* tetragonal ordered Ba$_{0.5}$Sr$_{0.5}$TiO$_{3}$ [P4/mmm]: revPBE unit cell volume 128.2 Å³, number of atoms in the cell 10